Simulation summary

Crystal	Symmetry	Case	Theory	Atomic volume [Å3/atom]
Hf2ZrGa3Al6	Fmmm	at 2 GPa	PET-OMat-S (machine-learned potential)	17.1
NaAgPo	P4/nmm	-	PBEsol+D3(BJ)-ATM+SOC	24.8
Ca₄PCl₅	No. 12	+2% [100] uniaxial strain	r2SCAN	27.9
OsPtBeSi	No. 4	-	r2SCAN	12.6